Q: What does r²SCAN+U give for CaMn4O6 in P21?
A: The VBM offset between the two spin channels is 0.55 eV and the opposite-spin conduction band edge above the CBM is 1.04 eV.

Q: What does SCAN give for V2WMo in Fm-3m (on the lattice of Ta2WMo)?
A: The average DOS within approximately ±0.2 eV of the Fermi level is 1.057 states/eV per atom and the mean magnitude of the group velocity on the Fermi surface is 4.611 10⁵ m/s.

Task: estimate the r²SCAN+rVV10 result for InLiTe2 in P-3m1 (uniaxially strained by +0.75% along [11-20]).
Answer: V/N 27 Å^3/atom

Task: estimate the r²SCAN+rVV10 result for UHCl2 in P63/mmc.
Answer: main component Vzz of the EFG tensor at H -0.49 ×10²¹ V/m², quadrupole asymmetry parameter for hydrogen 0.02, magnitude of the H quadrupole coupling constant 0.034 MHz, highest-frequency H NQR line 0.026 MHz, main component Vzz of the EFG tensor at Cl -0.61 ×10²¹ V/m² and quadrupole asymmetry parameter for chlorine 0.46

Q: What does HSE06 hybrid DFT give for H at an interstitial site (H_{i}) in Al2CaO6Si in Cc?
A: The (+/-) charge transition level above the VBM is 4.44 eV and the (+/-) charge transition level below the CBM is 2.20 eV.

Q: What does GGA-PBEsol give for AgCuS4SiZn in I-4 (remark: doubtful)?
A: The ε∞ (isotropic average) is 7.493 and the n_avg (long-wavelength limit, mean over directions) is 2.737.

Q: What does r²SCAN+rVV10 give for GaPbS3Tl in Cmcm?
A: The ΔE_hull is 94 meV/atom, the atomisation energy per atom is 3.60 eV atom⁻¹, the ρ is 6.01 g cm⁻³ and the energy of formation including the spin-orbit interaction is -0.576 eV atom⁻¹.

Q: What does HSE06 + spin-orbit coupling give for mobile electrons in MgP2Sn in I-42d?
A: The max. power factor/τ (Seebeck magnitude ≥ 100 μV/K, T = 300 K) is 1.6 ×10¹⁰ W/(m K² s).

Task: estimate the PET-OMAD-S (machine-learned potential) result for Pd2CdIn5 in Amm2 (at 1 GPa).
Answer: V/N 20 Å^3/atom

Task: estimate the r²SCAN+rVV10 result for Ba3S2Se in P-3m1.
Answer: electron band mass 0.44 m_e

Task: estimate the r2SCAN meta-GGA result for CaMo4O16U in P2/c.
Answer: average Ca Bader charge 1.68 e, average U Bader charge 3.14 e, average Mo Bader charge 2.82 e and average O Bader charge -1.01 e

Q: What does GGA-PBEsol give for AgAl3Co2 in P4/mmm?
A: The ab-plane ρ × λ is 12.82 10⁻¹⁶ Ω m², the ρλ along the c-axis is 11.47 10⁻¹⁶ Ω m², the νH is 0.305, the longitudinal sound speed in the polycrystalline material is 6.033 km/s, the S-wave velocity of the polycrystalline material is 3.197 km/s and the elastic Debye temperature θD is 454.7 K.